First-principles data

Task: estimate the AM05 result for strontium zirconium gold antimonide (Sr2ZrAu3Sb4) (space group P-4m2).
Answer: cell volume 254.6 Å³ and number of atoms in the cell 10

Task: estimate the PET-OMAD-S (machine-learned potential) result for Li5AuO2Te (space group P4/mmm).
Answer: conventional cell volume 133.8 Å³ and number of formula units Z 1

Q: What does DFT-PBEsol give for Cd3Sc3As3SeS2 (space group Cm) (remark: doubtful: it relaxed to a cell whose proportions differ from the given one's by over 8%)?
A: The conventional cell volume is 640.6 Å³, the number of formula units Z is 2 and the volume per atom is 26.69 Å³.

Q: What does TM give for Fr2AgScBr2Cl4 (space group I4/mmm)?
A: The unit-cell volume is 598.8 Å³ and the number of atoms in the cell is 20.

Task: estimate the HSE06+D3 result for Sc(AsF6)F2 (space group P-1).
Answer: unit cell volume (40 atoms) 554.0 Å³

Q: What does DFT (r2SCAN) give for the La-Ir-In compound LaIrIn2 (space group Cmcm)?
A: The volume of the unit cell (Z = 4) is 374.2 Å³.

Q: What does DFT (r2SCAN) give for Ti2AuC (space group Cmcm)?
A: The unit cell volume (16 atoms) is 219.8 Å³.

Q: What does DFT (r2SCAN) give for the V-Pd-Cu compound V3PdCu (space group I4mm)?
A: The cell volume (10 atoms) is 134.2 Å³ and the volume per atom is 13.42 Å³.